CaFeRuSiP (Imm2) | PET-OMat-S (machine-learned potential) | volume of the unit cell 157.5 Å³ | number of formula units Z 2
alpha-MoB2 (P6/mmm) | PBE | volume of the unit cell (Z = 1) 26.41 Å³ | volume per atom 8.802 Å³
Sc-Hf compound Sc3Hf (Imm2, no. 44) | r2SCAN | volume of the unit cell 191.6 Å³ | number of formula units Z 2
copper indium gallium oxide (Cu2InGaO5) (P63/mmc, no. 194) | SevenNet-l3i5 (machine-learned potential) | volume of the unit cell 216.4 Å³ | number of atoms in the cell 18 | volume per atom 12.02 Å³